Computed values

Compound  Space group  Method  Result
β-titanium  -  DFT-r2SCAN  cell volume (2 atoms) 35.76 Å³; volume per atom 17.88 Å³
Cd4Ga2O7  P63/mmc, No. 194  SevenNet-l3i5 (machine-learned potential)  cell volume 372.8 Å³; number of atoms in the cell 26
VRhPd2  Cmcm, No. 63  DFT-r2SCAN  cell volume (16 atoms) 225.0 Å³
YbPtSb  F-43m, No. 216  SevenNet-l3i5 (machine-learned potential)  cell volume 290.9 Å³; number of atoms in the cell 12
monoclinic HfO2  P21/c  DFT-PBE  cell volume 140.0 Å³; number of formula units Z 4
MgAu2Al  Fm-3m, No. 225  DFT-r2SCAN  cell volume 265.6 Å³; number of formula units Z 4
Y2HfC3  I4/mmm, No. 139  rMS-RPBEl  cell volume 180.2 Å³; number of formula units Z 2
Sr2HfZrO6  Pmm2  DFT-r2SCAN  cell volume 140.8 Å³; number of formula units Z 1; volume per atom 14.08 Å³
DyCoB2  Pnma, No. 62  DFT-PBE  cell volume (16 atoms) 183.4 Å³
Na4WSe4S  P3, No. 143  DFT-r2SCAN  cell volume 1858 Å³; number of atoms in the cell 70
Cs3AsTe3  P21/m, No. 11  r2SCAN+rVV10  cell volume (Z = 2) 607.6 Å³; volume per atom 43.40 Å³
La2Pd2Si3Ge  Amm2, No. 38  DFT-PBEsol  cell volume 311.2 Å³; number of formula units Z 2
Ag2PbSnTe3  Pnma, No. 62  r2SCAN+rVV10  cell volume (Z = 4) 856.2 Å³
Ba4Sm2Cu5NbO14  P4/mbm, No. 127  DFT-r2SCAN  cell volume 729.0 Å³; number of atoms in the cell 52
Fe2Co2Pt3  Cmmm, No. 65  DFT-r2SCAN  cell volume (14 atoms) 186.8 Å³
tin disulfide  Fd-3m, No. 227  DFT-r2SCAN  cell volume 1135 Å³; number of atoms in the cell 48
SrTiN2  P-6m2  SevenNet-l3i5 (machine-learned potential)  cell volume 62.82 Å³; number of formula units Z 1
wolframite-type manganese tungstate  -  DFT-r2SCAN  cell volume 137.3 Å³; number of atoms in the cell 12
NaAc2FeSe6  Fm-3m, No. 225  DFT-PBEsol  cell volume 946.2 Å³; number of formula units Z 4
Eu2CuAu3Ge4  C222, No. 21  PET-OMat-S (machine-learned potential)  cell volume 411.0 Å³; number of atoms in the cell 20
Mn3Co  Immm  DFT-r2SCAN  cell volume (Z = 2) 103.4 Å³; volume per atom 12.93 Å³
Pd2CuSn4  R-3m, No. 166  DFT-r2SCAN  cell volume (hexagonal axes, 21 atoms) 436.5 Å³; volume per atom 20.79 Å³
Tl3Ge2Br2Cl5  I4/mmm, No. 139  r2SCAN+rVV10  cell volume 701.3 Å³; number of atoms in the cell 24
Mg2Hg  I41/amd, No. 141  DFT-r2SCAN  cell volume (Z = 8) 497.8 Å³